formula & space group & theory & remark & result \\
\hline
PtNiCo2Ca4N4 & #69 & DFT (PBEsol) & - & volume of the unit cell 707.7 Å³; number of atoms in the cell 48 \\
Ta$_{5}$Mn$_{3}$ & P4/mmm & DFT (PBEsol) & - & volume of the unit cell 118.9 Å³; number of atoms in the cell 8; volume per atom 14.86 Å³ \\
Zr5Fe4Co & P4/mmm & EAM (force field) & - & volume of the unit cell 157.2 Å³; number of formula units Z 1; volume per atom 15.72 Å³ \\
aluminum selenide (Al$_{2}$Se$_{3}$) & R$\bar{3}$m & optPBE-vdW & - & volume of the unit cell (hexagonal axes) 338.3 Å³; number of atoms in the cell 15 \\
LaPt5 & P6/mmm & revPBE & - & volume of the unit cell 115.8 Å³; number of formula units Z 1 \\
VPd & Pmma & DFT (r2SCAN) & - & volume of the unit cell 55.64 Å³; number of atoms in the cell 4 \\
lithium hexafluororhodate(IV) (Li$_{2}$RhF$_{6}$) & P4$_{2}$/mnm & DFT (r2SCAN) & - & volume of the unit cell (Z = 2) 192.1 Å³; volume per atom 10.67 Å³ \\
LaYAlGa & I$\bar{4}$m2 & DFT (PBEsol) & - & volume of the unit cell 193.3 Å³; number of formula units Z 2 \\
MoSb & P6$_{3}$/mmc & SevenNet-l3i5 (machine-learned potential) & doubtful: it relaxed to a cell whose proportions differ from the given one's by over 8% & volume of the unit cell 86.62 Å³; number of formula units Z 2 \\
Cu2NiCo & P4/mmm & DFT (r2SCAN) & - & volume of the unit cell 44.98 Å³; number of formula units Z 1 \\
KCdI$_{3}$ & Pm$\bar{3}$m & DFT (r2SCAN) & - & volume of the unit cell (Z = 1) 209.7 Å³ \\
In$_{6}$P$_{2}$As$_{3}$Sb & P3m1 & DFT-LDA & - & volume of the unit cell (Z = 1) 263.5 Å³; volume per atom 21.95 Å³ \\
TiPtGe$_{2}$ & Pmc2$_{1}$ & DFT (r2SCAN) & - & volume of the unit cell (8 atoms) 133.6 Å³ \\
Ti3O4 & I4/mmm & DFT (PBEsol) & - & volume of the unit cell 136.1 Å³; number of atoms in the cell 14; volume per atom 9.723 Å³ \\
Zr$_{2}$Rh & I4/mmm & MACE-MPA-0 (machine-learned potential) & - & volume of the unit cell (6 atoms) 116.5 Å³ \\
CH3Cl3Te & P21/c & r2SCAN+rVV10 & - & volume of the unit cell 589.1 Å³; number of formula units Z 4 \\
SmAlSF4 & C2/m & r2SCAN+rVV10 & - & volume of the unit cell (28 atoms) 428.4 Å³ \\
HfCrSi & Pnma & DFT (PBE) & - & volume of the unit cell (12 atoms) 182.5 Å³ \\
Mo4N3 & R-3m & DFT (r2SCAN) & - & volume of the unit cell (hexagonal axes, 21 atoms) 228.3 Å³; volume per atom 10.87 Å³ \\
CuRh3Al4 & Im-3m & hybrid DFT (HSE06) & - & volume of the unit cell 210.3 Å³; number of formula units Z 2 \\
SrRhSn & P4/nmm & HISS & - & volume of the unit cell 153.7 Å³; number of formula units Z 2 \\
Zr$_{2}$Ti$_{3}$N$_{5}$ & C2/m & SevenNet-l3i5 (machine-learned potential) & - & volume of the unit cell 213.3 Å³; number of formula units Z 2; volume per atom 10.66 Å³ \\
Bi$_{24}$B$_{2}$O$_{39}$ & P1 & r2SCANh & - & volume of the unit cell 1045 Å³; number of atoms in the cell 65 \\
CuAg3Pb2Te6 & P1 & DFT (PBEsol) & - & volume of the unit cell 386.5 Å³; number of atoms in the cell 12 \\